According to r2SCAN, LiSn2As3 (No. 9) has a net magnetic moment μ of 0.0 μ_B/atom.
At the r2SCAN level, BaRu2BP (No. 107) shows a ρλ figure of merit along the worst transport axis of 59.0 ×10⁻¹⁶ Ω m².
According to r2SCAN, ScAu2Zn (No. 225) has a Fermi-level density of states g(E_F) in the presence of SOC of 0.43 per eV per atom.
According to PBEsol+DMFT at 600 K with U = 7.8 eV and a fixed double counting, CoV2O4 (No. 141) (u: 7.8, double counting: fixed, bands: pbesol, kelvin: 600) has a magnetic-ion character at the poorer band edge in DMFT, set to 0 if gapless or if a wide band determines the gap of 82 %.
According to r2SCAN, Ti4CoGe (No. 124) has an occupation n_4p per Ge atom of 3.2 and an occupied Ge 4p band center relative to the Fermi level of -3.34 eV.
At the G0W0 with spin-orbit coupling level, Cd2Ge3O8 (No. 212) shows a computed bandgap energy of 4.2 eV.
At the r2SCAN+D3(BJ) level, CdBi2S4 (No. 166) shows an enthalpy of formation of -0.6 eV/atom.
At the r2SCAN level, Zr8In2C3N3 (P-3m1) shows a color coordinate L* of 79, an a* value of -2, a CIELAB yellow-blue coordinate b* of 7 and a C*_ab of 7.
At the r2SCAN level, Mg3Au2Al7 (R-3m) shows a plasma frequency of 6.05 eV, a r.m.s. Fermi speed of 9.46 ×10⁵ m/s, a product of resistivity and mean free path of 13.5 ×10⁻¹⁶ Ω m², a lowest free-carrier plasma energy of 3.44 eV, a Drude plasma energy (maximum over directions) of 6.99 eV and a ρλ product along the best axis of 10.4 ×10⁻¹⁶ Ω m².
According to r2SCAN+U, FeRu2O6 (No. 136) has a maximum spin moment within an atomic sphere of 3.90 Bohr magnetons, a mean spin-splitting energy over the uppermost 1 eV of the occupied bands of 0.087 eV, a splitting between spin-up and spin-down bands averaged over the bottom 1 eV of empty states of 0.056 eV, a highest degree of spin polarisation of an electric current of 58 % and an E(best non-AM order) − E(best AM order) of 13 meV per magnetic atom.
According to r2SCAN, LaCu2SnN (No. 63) has a Fermi-level density of states g(E_F) in the presence of SOC of 0.26 per eV per atom.
At the Boltzmann equation in PET-MAD, on a structure that the potential relaxed and DFT didn't level, CuHgZnGaTe4 (Pc) (temperature: 300) shows an average phonon thermal conductivity at 300 K from Boltzmann transport with an ML potential of 2.71 W/(m K), a maximum directional lattice thermal conductivity κ_lat at T = 300 K (BTE with MLIP force constants) of 2.92 W/(m K), a κ_L along the lowest-κ direction at 300 K (MLIP, BTE) of 2.46 W/(m K), a κ_ph anisotropy ratio (max/min, 300 K, MLFF + BTE) of 1.19, a κ_L,avg (300 K, isotopically pure, BTE, MLIP) of 2.73 W/(m K) and a mean frequency-normalised phonon linewidth at 300 K from MLIP-based Boltzmann transport of 1.68 %.
According to r2SCAN, Ca2IrBiN (No. 123) has an abs(C_Q) for Bi of 462 MHz, a highest pure quadrupole resonance frequency of bismuth of 76.9 MHz, an EFG tensor eigenvalue V_zz for N of -5.56 ×10²¹ V/m², a N-site field-gradient asymmetry parameter of 0.00, an abs(C_Q) for N of 2.75 MHz and a highest pure quadrupole resonance frequency of nitrogen of 2.06 MHz.
At the r2SCAN level, LaSc2MgAu4 (No. 166) shows a 5d-projected local density of states at the Fermi level per eV per lanthanum atom of 0.84, a 4f-projected local density of states at the Fermi level per eV per lanthanum atom of 0.096, a 3d-projected local density of states at the Fermi level per eV per scandium atom of 0.83 and a 5d-projected local density of states at the Fermi level per eV per gold atom of 0.066.
At the r2SCAN+U level, Ca2MnGaO5 (Ima2) shows a volume per atom of 12 A^3/atom.
According to r2SCAN, Ti2NbAu (P4/mmm) has a color coordinate L* of 79, an a* value of 2, a CIELAB yellow-blue coordinate b* of 4 and a C*_ab of 4.